First-principles data

MgNi5Al4 (space group P4/mmm, no. 123) was studied in r2SCAN (remark: metallic, and in good metals electrons carry most of the heat), where its Pugh's ratio B/G equals 2.20, its longitudinal sound velocity vL equals 6.42 km/s, its speed of sound (transverse waves) equals 3.42 km/s, its average sound speed v_avg equals 3.82 km/s, its Debye temperature θD equals 495 K and its κ_min equals 1.4 W/m·K. AlIrO3 (space group P63/mmc) (temperature: 300, mass of: Ir, mass: 102.9) was studied in Boltzmann equation in r²SCAN, with Ir's mass set to 102.9, where its coherence fraction κC/(κP + κC) at 300 K from r2SCAN BTE calculations with one element's mass modified equals 0.18 %, its r2SCAN BTE 4ph share of heat-carrying phonon scattering at T = 300 K with mass substitution on one element equals 1.9 %, its κ-weighted median phonon MFP at 300 K with mass substitution on one element (Boltzmann transport, r2SCAN meta-GGA) equals 127.1 nm, its lattice thermal conductivity along the a axis at 300 K from the Boltzmann transport equation in r2SCAN with the atomic mass of one element changed equals 160.41 W/m·K, its r2SCAN lattice thermal conductivity κ_lat in the b direction at 300 K from the Boltzmann transport equation with one element's mass altered equals 160.41 W/m·K and its lattice thermal conductivity along the c axis at 300 K (BTE, r2SCAN, one element's mass modified) equals 44.37 W/m·K. A vacancy of O next to interstitial H in ZrSiO4 (space group I41/amd) was studied in r2SCAN (remark: the atom fills the vacancy), where its Eb (isolated defects minus complex) for V_O⁰ + H_i⁺¹ -> (V_O-H_i)⁺¹ equals 2.08 eV. Within HSE06, C6H5ClN2O2 (space group P-1, no. 2) is found to have a theoretical energy band gap of 2.8 eV. Within r2SCAN, Lu3Ga5O12 (space group Ia-3d) is found to have an average electron effective mass of 0.33 mₑ. CaCu2S2 (space group P-3m1, no. 164) was studied in r²SCAN with spin–orbit coupling, where its intrinsic carrier density at 900 K equals 2.5e+15 cm⁻³. Within optB88-vdW, Au2AgAl (space group P4/mmm, no. 123) (remark: doubtful) is found to have a mean Fermi speed of 9.983 10⁵ m/s. Within r²SCAN+U, CdCoF6 (space group R-3, no. 148) is found to have a V/N of 12 Å³/atom.